Sr2AgF7 [P-1]
functional: r²SCAN
volume of the unit cell (Z = 4): 574.0 Å³